Computed values

Nb6O11V4 (space group P-3m1, no. 164) was studied in r2SCAN+U, where its conventional cell volume (Z = 1) equals 237.9 Å³.

Within r2SCAN+rVV10, Sr2CaScSe4 (space group P2/m) is found to have a conventional cell volume of 208.7 Å³ and a number of formula units Z of 1.

Ru6Si5Ti (space group Cmmm, no. 65) was studied in MACE-MPA-0 (machine-learned potential), where its conventional cell volume (24 atoms) equals 309.1 Å³.

BaInLuTe4 (space group Pmc21, no. 26) was studied in r2SCAN+rVV10, where its conventional cell volume equals 941.4 Å³ and its number of atoms in the cell equals 28.

Within DFT-r2SCAN, Na4LiAlSe4 (space group I-4) is found to have a conventional cell volume of 499.6 Å³, a number of formula units Z of 2 and a volume per atom of 24.98 Å³.

CdTe2Zn (space group P3m1, no. 156) was studied in bond-order (force field), where its conventional cell volume (4 atoms) equals 122.8 Å³ and its volume per atom equals 30.70 Å³.

Within LAK, AsRuTa (space group F-43m, no. 216) is found to have a conventional cell volume of 215.5 Å³ and a number of formula units Z of 4.

Within HSE12s+SOC, RbTlO (space group R3m) is found to have a conventional cell volume (hexagonal axes) of 215.6 Å³ and a number of formula units Z of 3.

C2IrTi4 (space group Cmcm, no. 63) was studied in DFT-r2SCAN, where its conventional cell volume (Z = 4) equals 361.8 Å³ and its volume per atom equals 12.92 Å³.

Within DFT-r2SCAN, GeTiY (space group P4/nmm, no. 129) is found to have a conventional cell volume (Z = 2) of 126.5 Å³.

SrMg2Sn2 (space group I4/mmm) was studied in DFT-r2SCAN, where its conventional cell volume equals 281.6 Å³ and its number of formula units Z equals 2.

Within DFT-r2SCAN, In3MgRh (space group Cmcm, no. 63) is found to have a conventional cell volume (20 atoms) of 422.0 Å³ and a volume per atom of 21.10 Å³.

Al5TaTi2 (space group I4/mmm, no. 139) was studied in DFT (LDA), where its conventional cell volume equals 244.0 Å³ and its number of atoms in the cell equals 16.

Within DFT-PBEsol, In3GaAl2Sb6 (space group P-4m2) is found to have a conventional cell volume (Z = 1) of 380.6 Å³.

Within EAM (force field), L12 Fe3Al (space group Pm-3m) is found to have a conventional cell volume of 53.44 Å³ and a number of formula units Z of 1.

AuIn (space group P21/m, no. 11) was studied in optPBE-vdW, where its conventional cell volume equals 89.86 Å³ and its number of formula units Z equals 2.

HfNbOSc2 (space group P4/mmm, no. 123) was studied in CHGNet 0.3.0 (machine-learned potential), where its conventional cell volume equals 89.32 Å³ and its number of atoms in the cell equals 5.

CuO6Sr2Ta (space group I4/m, no. 87) was studied in DFT-r2SCAN, where its conventional cell volume equals 243.8 Å³ and its number of atoms in the cell equals 20.

CaPtGe (space group Pnma) was studied in DFT-r2SCAN, where its conventional cell volume (12 atoms) equals 235.3 Å³ and its volume per atom equals 19.61 Å³.

Within DFT-PBE, AlAs3GaIn (space group P3m1, no. 156) is found to have a conventional cell volume (Z = 1) of 153.0 Å³ and a volume per atom of 25.50 Å³.

LaIr2Zn5 (space group Immm) was studied in DFT-r2SCAN, where its conventional cell volume equals 286.7 Å³ and its number of atoms in the cell equals 16.

Al2O6V3 (space group C2/m, no. 12) was studied in r2SCAN+U, where its conventional cell volume equals 211.4 Å³ and its number of atoms in the cell equals 22.

Within r2SCAN0, CaMnO8Se2 (space group C2/m, no. 12) is found to have a conventional cell volume of 335.2 Å³, a number of formula units Z of 2 and a volume per atom of 13.97 Å³.

Within vdW-DF-cx, Heusler Co2MnSi (space group Fm-3m, no. 225) is found to have a conventional cell volume of 173.3 Å³ and a number of atoms in the cell of 16.